DFT results

trigonal cobalt nickel nitride Co3Ni3N2 (P321, trigonal) was studied in PBEsol, where its conventional cell volume equals 74.48 Å³ and its number of formula units Z equals 1. tetragonal CoAgAl intermetallic (I4mm, tetragonal) was studied in MACE-MPA-0 (machine-learned potential), where its conventional cell volume equals 84.31 Å³ and its number of atoms in the cell equals 6. Within LAK, hexagonal tantalum molybdenum carbide TaMoC2 (P-6m2, hexagonal) is found to have a conventional cell volume of 51.33 Å³ and a number of atoms in the cell of 4. Within r²SCAN, PaVO5 (Pbcm) is found to have a conventional cell volume (28 atoms) of 376.6 Å³ and a volume per atom of 13.45 Å³. cubic sodium lithium strontium hydride NaLiSr2H6 (Fm-3m, cubic) was studied in SevenNet-l3i5 (machine-learned potential), where its conventional cell volume equals 495.3 Å³ and its number of formula units Z equals 4. Within WC, CuPt-ordered InGaAs2 (R3m) is found to have a conventional cell volume (hexagonal axes) of 312.5 Å³, a number of formula units Z of 3 and a volume per atom of 26.04 Å³. Within PBEsol, MgHfTiAg (Cmm2) is found to have a conventional cell volume (8 atoms) of 150.8 Å³ and a volume per atom of 18.85 Å³. Within PBE, orthorhombic scandium niobium silicide ScNbSi2 (Pmc2_1, orthorhombic) is found to have a conventional cell volume of 131.3 Å³ and a number of atoms in the cell of 8.